## Tl2UTe2Br2 (space group P-1)
r2SCAN+rVV10 results
energy above hull: 121 meV/atom
cohesive energy: 3.55 eV/atom
density: 6.96 g/cm³
formation energy with spin-orbit coupling: -0.839 eV/atom

## BaZnSbTe4 (space group P-1)
r2SCAN meta-GGA results
magnetic moment: 0.00 μB per atom

## CaCrAs2 (space group R-3m)
r2SCAN meta-GGA results
interband ε2 (0.5 eV): 27
interband ε2 (0.75 eV): 30
interband ε2 (1 eV): 13
interband ε2 (1.25 eV): 8.5
interband ε2 (1.5 eV): 7.5
interband ε2 (2 eV): 10

## ZrFeAs2 (space group P4/nmm)
r2SCAN meta-GGA results
elastic constant (C11): 190 GPa
elastic constant (C12): 118 GPa
elastic constant (C13): 80.0 GPa
elastic constant (C33): 189 GPa
elastic constant (C44): 53.2 GPa
elastic constant (C66): 88.7 GPa